DFT results

At the r²SCAN level, SnPt₂Rh₈ in C2/m shows a free-carrier plasma energy without interband screening of 3.82 eV, an unscreened plasma energy (minimum over polarisation directions) of 3.38 eV, a plasmonic figure of merit −ε′/ε″ at 633 nm of 0.98, a total solar absorptance of an opaque surface of 21 %, a T_vis of a 10 nm film of 14 % and a hyperbolic window width of 0.00 eV.
At the r²SCAN level, Ga₂Ag₂Mg₅ in C2/m shows a Fermi-level DOS projected onto Ag 4d orbitals (per eV per Ag atom) of 0.034, a Fermi-level DOS projected onto Ga 4s orbitals (per eV per Ga atom) of 0.094 and a Fermi-level DOS projected onto Ga 4p orbitals (per eV per Ga atom) of 0.30.
At the r²SCAN+rVV10 level, ScF₃(110) deposited on MoSe₂(0001) shows a W_sep of 0.120 J m-2, a shortest nearest-neighbour distance across the interface of 3.20 Å and an interface dipole Δ of -0.0488 eV.
At the r²SCAN+U level, Mo₃InLiO₈ in P3m1 shows an average Bader charge of Li of 0.89 e, an average Bader charge of In of 2.05 e, an average Bader charge of Mo of 2.17 e and an average Bader charge of O of -1.18 e.
According to r²SCAN+rVV10, C7H7BN2O in P21/c has an E_f of -0.23 eV/atom.
At the r²SCAN+rVV10 level, SnCaSe₂F in P4/nmm shows a calculated monolayer band gap of 0.00 eV.
According to HSE06, HgAg₂GeTe₄ in I4̄ has a calculated lowest direct bandgap of 0.55 eV, a calculated fundamental gap including spin–orbit effects of 0.28 eV and a calculated lowest direct energy gap with spin–orbit effects of 0.28 eV.
At the r²SCAN level, La2MnPt4Si3 in P-4m2 shows an unsigned on-site spin magnetic moment (Mn, w/ SOC) of 3.83 Bohr magnetons.
At the r²SCAN level, Os₃Pt₂O₇ in Pnma shows an E_f of -0.79 eV/atom.
At the r²SCAN+rVV10 level, CaSr₂Rb₃Cl₉ in P3̄m1 shows a mean Bader basin volume V_Bader of Rb of 34.0 Å³, a mean Bader basin volume V_Bader of Sr of 17.5 Å³, a mean Bader basin volume V_Bader of Ca of 12.5 Å³ and a mean Bader basin volume V_Bader of Cl of 38.5 Å³.
According to r²SCAN, Ni₂Sc₆Si in Immm has a modulus of rigidity (G) of 36 GPa and a modulus of elasticity in tension of 95 GPa.
At the r²SCAN with spin–orbit coupling level, electron carriers in Ni₄Ti₂HfSb₄ in I4̄2m (remark: The undoped crystal's own electrons and holes change the coefficient by 10 μV/K or more up to 10¹⁸ per cm³ at 600 K and up to 10¹⁹ at 900 K, and the second set's often at heavier doping and lower temperature too. Those values hang on the gap, and on giving electrons and holes the same relaxation time. HSE06 gives these bands a gap of 0.88 eV) shows a S (900 K, doping 1e+18 cm⁻³) of -148 μV K⁻¹, a S (900 K, doping 1e+19 cm⁻³) of -375 μV K⁻¹, a S (900 K, doping 1e+20 cm⁻³) of -346 μV K⁻¹ and a S (900 K, doping 1e+21 cm⁻³) of -163 μV K⁻¹.